Simulation summary

Within PBEsol, Hf2 O6 Sn1 in C222, No. 21 is found to have a unit cell volume (Z = 2) of 433.2 Å³.

Ge1 O3 Pb1 in Cmcm, No. 63 was studied in r²SCAN+rVV10, where its unit-cell volume equals 241.4 Å³ and its number of formula units Z equals 4.

NiPd in P-6m2 was studied in PBE+D2, where its conventional cell volume (2 atoms) equals 25.68 Å³.

I7 In1 Pb1 Sn1 in Cm, No. 8 was studied in PBEsol, where its cell volume V equals 751.7 Å³ and its number of atoms in the cell equals 20.

Fe6 Ni2 Pd1 Pt1 in P4mm, No. 99 was studied in PBEsol, where its cell volume V (10 atoms) equals 119.9 Å³.

Ca2 Mg1 O3 in Immm, No. 71 was studied in r2SCAN, where its volume of the unit cell equals 148.2 Å³ and its number of formula units Z equals 2.

Within r2SCAN, Cd3 Hg1 Se8 Zn4 in R3m, No. 160 is found to have a volume of the conventional unit cell (hexagonal axes) of 1239 Å³ and a number of formula units Z of 3.

Cu1 Mg31 O32 in P4/mmm, No. 123 was studied in r²SCAN0, where its unit-cell volume (64 atoms) equals 582.4 Å³ and its volume per atom equals 9.100 Å³.

Within r²SCAN+rVV10, Ag2 Cu1 O4 P1 in P2₁/c, No. 14 is found to have a conventional cell volume (64 atoms) of 812.2 Å³.

Within PBEsol, Au1 Li1 Sn1 Zn1 in F4̄3m, No. 216 is found to have a cell volume V (16 atoms) of 274.4 Å³ and a volume per atom of 17.15 Å³.

Ba1 O4 Tm2 in P2₁/m, No. 11 was studied in PBE, where its unit cell volume (14 atoms) equals 249.1 Å³.

ordered Sn₀.₅Ge₂.₅N₄ in F4̄3m, No. 216 was studied in PBE, where its unit-cell volume (56 atoms) equals 607.4 Å³.